Calculated properties

[r2SCAN+rVV10] rhombohedral AuLi₃Se₂ [R3̄c, no. 167]: ρ = 5.41 g/cc, decomposition energy (negative if stable) = 50 meV/atom, cohesive energy = 3.38 eV/atom